K2NaNpO5 (Immm), 237Np Mössbauer spectrum | r2SCAN meta-GGA | isomer shift against NpAl2 (Np): -83 mm/s | quadrupole coupling (Np): -103.13 mm/s | field gradient Vzz (Np): -52.7 ×10²¹ V/m² | field gradient's asymmetry (Np): 0.09